| Compound | Space group | Functional | Mean linear thermal expansivity at 300 K [ppm/K] | Overall Grueneisen parameter (T = 300 K) | Constant-pressure heat capacity (Cp) at 300 K [J/(mol K)] | Standard entropy at 298.15 K [J/(mol K)] |
|---|---|---|---|---|---|---|
| B2 ScIr | Pm-3m | PBEsol | 7.377 | 1.720 | 46.92 | 63.98 |